{"formula": "Mn₂GeC", "sg": "P6₃/mmc, No. 194", "xc": "DFT-r2SCAN", "heat of formation [eV per atom]": -0.07}
{"formula": "MoSc₂₂YSe₂₄S₂₄", "sg": "P1, No. 1", "xc": "DFT-r2SCAN", "heat of formation [eV per atom]": -1.65}
{"formula": "ZnAg₂SiS₄", "sg": "Pc, No. 7", "xc": "PBEsol+D3(BJ)", "heat of formation [eV per atom]": -0.62}
{"formula": "AgCo₅Y₁₂", "sg": "Immm, No. 71", "xc": "DFT-r2SCAN", "heat of formation [eV per atom]": -0.09}
{"formula": "PdNF", "sg": "P1̄, No. 2", "xc": "r2SCAN+rVV10", "heat of formation [eV per atom]": -0.62}
{"formula": "Li2Hg3Cd6SnTe4Se8", "sg": "P222", "xc": "r2SCAN+rVV10", "heat of formation [eV per atom]": -0.59}
{"formula": "Al₂Pd₃Y", "sg": "P6₃/mmc, No. 194", "xc": "DFT-r2SCAN", "heat of formation [eV per atom]": -0.96}
{"formula": "NbLa₂RbO₆", "sg": "C2/m, No. 12", "xc": "DFT-r2SCAN", "heat of formation [eV per atom]": -3.27}